Simulation summary

| Compound | Symmetry | Case | Theory | Remark | Result |
|---|---|---|---|---|---|
| sodium cadmium cobalt oxide (Na2CdCoO4) | I-4, tetragonal | - | r2SCAN+U | - | calculated least direct gap 1.36 eV |
| CsLi2(OH)3 | P21/m | - | r2SCAN meta-GGA | - | elastic constant (C46) 2.5 GPa |
| TiP-type AsHf | - | - | HSE06+SOC | - | undoped conductivity over relaxation time (300 K) 140 ×10¹⁸ per Ω m s; undoped conductivity over relaxation time (600 K) 150 ×10¹⁸ per Ω m s; undoped conductivity over relaxation time (900 K) 160 ×10¹⁸ per Ω m s |
| gold niobium fluoride (AuNbF6) | Fm-3m, cubic | - | DFT-LDA | - | formation energy -2.5 eV/atom |
| Ag7Cu | Fm-3m | - | DFT-LDA | - | bulk modulus 144 GPa |
| Na2Hg2OsO6 | C2/m | - | r2SCAN meta-GGA | - | electron mass (at 2° from [101]) 1.9 m_e; electron mass (along b) 3.6 m_e; electron mass (at 8° from [10−1]) 4.2 m_e |
| AgO3P | P21/c, monoclinic | interstitial Li (Li_i) | r2SCAN with HSE06 band edges | further charges may be stable | zero phonon line (hole capture at charge 0) 3.14 eV; relaxation energy (hole capture at charge 0) 1.29 eV; mean phonon energy (hole capture at charge 0) 43 meV; classical barrier to nonradiative capture (hole capture at charge 0) 0.67 eV; emission peak if radiative (hole capture at charge 0) 1.85 eV; emission width at 300 K (hole capture at charge 0) 0.67 eV |
| HfRhPdPt | Pmmm | - | r2SCAN meta-GGA | - | volume 16 Å³/atom |